First-principles data

With AFQMC on cohesion (against r2SCAN+rVV10), we obtain for defect chalcopyrite ZnAl2Te4 a change in cohesive energy on going from DFT to auxiliary-field QMC of -0.12 eV atom⁻¹.
With AFQMC on cohesion (against r2SCAN), we obtain for Li4C3 (C2/m) a change in cohesive energy on going from DFT to auxiliary-field QMC of -0.01 eV atom⁻¹.
Calculations on Ba2OTe (P4/nmm) with AFQMC on cohesion (against r2SCAN) yield a change in cohesive energy on going from DFT to auxiliary-field QMC of -0.12 eV atom⁻¹.